First-principles data

r²SCAN run on tetragonal CaMg₃₀HfO₃₂ (space group P4/mmm) finished: electrons per atom (filled shells, Hf 5d) = 2.7, band centre from the Fermi level (filled shells, Hf 5d) = -4.97 eV, electrons per atom (filled shells, O 2p) = 5.5, band centre from the Fermi level (filled shells, O 2p) = -7.81 eV
HSE06+BSE run on cubic NaCa₄Ta₃O₁₂ (space group Im3̄m) finished: binding energy of the lowest direct exciton = 0.882 eV, energy of the lowest bright exciton = 3.983 eV, refractive index at 589 nm with excitons = 2.116
HSE12s run on tetragonal Si₃CGe₂ (space group I4̄m2) (remark: without LO-TO splitting) finished: highest zone-center phonon frequency = 616 cm⁻¹
HSE run on tetragonal Mn₈Sn (space group I4/mmm) finished: computed band gap = 0.0 eV
PET-MAD-S 1.6 (machine-learned potential) run on trigonal RaCd₂Sb₂ (space group P3̄m1), in the unit cell of RaCd₂As₂ finished: lowest optical phonon at the zone centre (negative if imaginary) = 48.89 cm⁻¹
r²SCAN run on Sc4RhAl3 (space group P4/mmm) finished: states at the Fermi level per eV per atom of its element (Sc 3d) = 0.48, states at the Fermi level per eV per atom of its element (Rh 4d) = 0.59, states at the Fermi level per eV per atom of its element (Al 3p) = 0.15
r²SCAN run on Hf2FeNi9 (space group P4/mmm) finished: mean Bader basin volume (Hf) = 11.9 Å³, mean Bader basin volume (Fe) = 10.3 Å³, mean Bader basin volume (Ni) = 12.3 Å³
HSEsol run on tetragonal Ni₅GaP (space group P4/mmm) finished: computed band gap = 0.0 eV
r2SCAN+rVV10 run on I-42d ZnSnAs2(100) on P-4m2 InGaAs2(001) [zincblende (100)], fit 3 finished: work of separation = 1.91 J/m², shortest distance across = 2.43 Å, interface dipole = -0.12 eV
LDA run on tetragonal MgLaY (space group I4mm) (remark: doubtful: it includes the strain energy of another functional's geometry) finished: energy of mixing from MgLa2 and MgY2 in the P4/mmm structure = -1.798 meV/atom
r2SCAN+rVV10 run on W3Te4Se2 (space group P-6m2) finished: mean electron effective mass = 0.46 electron masses
r2SCAN+rVV10 run on monoclinic C₁₆H₁₃Br₂ClN₂O₃ (space group P2₁) finished: electron density of states mass = 9.9 m_e, effective density of conduction states at 300 K = 7.8e+20 per cm³, distance to the next conduction band = 0.00 eV, hole mass = 4.2 m_e, hole density of states mass = 4.2 m_e, effective density of valence states at 300 K = 2.2e+20 per cm³